Calculated properties

* InS₅SbSr₂ in Cmc2₁: r2SCAN+rVV10 theoretical energy gap of the non-polar reference 0.80 eV
* ZnTeO4 in Pnc2: DFT-r2SCAN theoretical energy gap of the non-polar reference 0.99 eV